At the r2SCAN+rVV10 level, K2CuHgSiAs3 (Pm) shows a unit cell volume of 232.6 Å³ and a number of formula units Z of 1.
At the r²SCAN level, Co6ZrAs4 (P-6m2, hexagonal) shows a unit cell volume (11 atoms) of 142.9 Å³.
At the r²SCAN level, NbZrPb2O6 (R3m, rhombohedral) shows a unit cell volume (hexagonal axes) of 422.3 Å³, a number of atoms in the cell of 30 and a volume per atom of 14.08 Å³.
At the PBEsol level, Al2CoRu (P4/mmm, tetragonal) shows a unit cell volume (Z = 1) of 49.46 Å³.
At the PBE level, tetragonal ZnF2 shows a unit cell volume of 73.47 Å³ and a number of atoms in the cell of 6.
According to r²SCAN, KAsS3 (Immm, orthorhombic) has a unit cell volume of 560.3 Å³ and a number of atoms in the cell of 20.
At the r2SCAN+U level, FeMn2O6 (P42/mnm, tetragonal) shows a unit cell volume (18 atoms) of 170.8 Å³.
At the r²SCAN level, NaCdGe (P21/c) shows a unit cell volume of 281.0 Å³ and a number of formula units Z of 4.
At the r2SCAN+rVV10 level, N2H8BeF4 (Pnma, orthorhombic) shows a unit cell volume (Z = 4) of 452.4 Å³.
At the PBE level, InGaAsSb (Pmm2, orthorhombic) shows a unit cell volume of 119.4 Å³ and a number of formula units Z of 1.
According to MACE-MPA-0 (machine-learned potential), NiCo4Ir (C2, monoclinic) has a unit cell volume of 140.5 Å³ and a number of formula units Z of 2.
According to MS0, HgTe (P63/mmc, hexagonal) has a unit cell volume (Z = 2) of 110.0 Å³ and a volume per atom of 27.50 Å³.